Calculations on tetragonal Ca<sub>2</sub>NiF<sub>6</sub> in P4<sub>2</sub>/mnm, #136 with r2SCAN+U yield a density of states effective mass for electrons of 20 mₑ, a N<sub>C</sub> (300 K) of 2.2e+21 cm⁻³, a CB1–CB2 separation within the CBM spin channel of 0.00 eV, a spin splitting between the conduction band edges of 0.63 eV, a valence-band hole effective mass of 34 mₑ and a valence-band density-of-states effective mass of 17 mₑ.
With a search for surface states (r2SCAN), we obtain for tetragonal ordered Cu<sub>2</sub>Cd<sub>0.5</sub>Zn<sub>0.5</sub>GeS<sub>4</sub> in P-42m, #111 a calculated intrusion of empty surface bands into the bulk gap of 0.00 eV, a calculated energy by which filled surface states extend into the bandgap of 0.00 eV and a calculated total extent of surface states into the band gap of 0.00 eV.
With r2SCAN+rVV10, we obtain for UPb$_{2}$Na$_{2}$S$_{6}$ in C2/m, #12 an energy above the convex hull of 51 meV/atom, an atomization energy per atom of 4.13 eV per atom, a mass density of 5.28 g/cm^3 and a formation enthalpy with spin-orbit coupling of -1.108 eV per atom.
Calculations on tetragonal Ni<sub>3</sub>Zn<sub>5</sub> in I4/mmm, #139 with DFT (r2SCAN) yield a spectral width of the indefinite-permittivity range of 0.00 eV and an average interband contribution to Im(ε) in the 800–2500 nm range of 51.
Calculations on In3Ga4BSb8 in P3m1 with hybrid DFT (HSE06) yield a calculated band-gap energy of 0.00 eV.
Calculations on orthorhombic HfAgPtPd in Pmmm, #47 with SevenNet-l3i5 (machine-learned potential) (remark: doubtful: it relaxed to a cell whose proportions differ from the given one's by over 8%) yield a Voigt–Reuss–Hill shear modulus of 39.38 GPa, a Young's modulus E in the Hill approximation of 109.5 GPa, a VRH Poisson's ratio of 0.391, an aggregate compressional wave velocity V<sub>P</sub> of 3.919 km/s, a transverse sound velocity v<sub>t</sub> of the polycrystalline aggregate of 1.659 km/s and a Debye temperature from elastic constants of 216.9 K.
With r2SCAN+rVV10, we obtain for orthorhombic ordered Ga<sub>2</sub>Ge<sub>0.5</sub>Si<sub>0.5</sub>As<sub>2</sub> in Imm2, #44 a rigidity modulus of 50 GPa and a Young's modulus of 124 GPa.
With DFT (r2SCAN), we obtain for Ba6SrZr(BO3)6 in R-3 a 2p orbital population per O atom (occupied states) of 5.1 and a VBM-referenced center of mass of the occupied O 2p partial DOS of -2.33 eV.